Calculated properties

crystal  symmetry  functional  result
LaMg2Al  Cmcm  r²SCAN  energy above hull 43 meV/atom; cohesive energy 2.98 eV/atom; states at Fermi level 0.31 per eV per atom; unenhanced Sommerfeld coefficient 2.92 mJ/(mol K²); density 3.51 g/cm³
LaB3O6  C2/c  r²SCAN  vibrational entropy (50 K) 8 J/(mol K); vibrational entropy (100 K) 33 J/(mol K); vibrational entropy (200 K) 89 J/(mol K); vibrational entropy (298 K) 138 J/(mol K); vibrational entropy (600 K) 260 J/(mol K); vibrational entropy (1000 K) 372 J/(mol K)